When tetragonal Ba₂NiZn₃Ge₄ (space group #115) is calculated with DFT-r2SCAN, the average interband ε₂ between 800 and 2500 nm is 34.
We ran r2SCAN+rVV10 on monoclinic Tl₂PtI₄Br₂ (space group #12) and found that its hole effective mass along b is 0.53 mₑ, its m*_h,∥c is 0.73 mₑ and its m_h* normal to the bc plane is 24 mₑ.
We ran DFT-r2SCAN on hexagonal Sr₄Mg₃Al₅ (space group #194) and found that its occupation n_3p per Al atom is 2.7 and its occupied Al 3p band centre relative to E_F is -2.40 eV.
When the α-Bi₂Ti₄O₁₁(100)/trigonal Ge₂Sb₂Te₅(0001) heterojunction is calculated with r2SCAN+rVV10 with HSE06 band edges, the valence-band edge of the film above that of the substrate is -2.24 eV and the conduction-band edge of the film above that of the substrate is 0.99 eV.